When monoclinic C2Sc2Ta in C2/c (-3% equibiaxial strain in (001)) is calculated with r2SCAN, the longest C bond length in the first coordination shell is 2.329 Å and the strain perpendicular to the (001) plane is 1.290 %.

We ran HSE06+D3 on monoclinic C5FeO5 in C2/c (-2.4% equibiaxial strain in (100)) and found that its longest C bond length in the first coordination shell is 1.146 Å.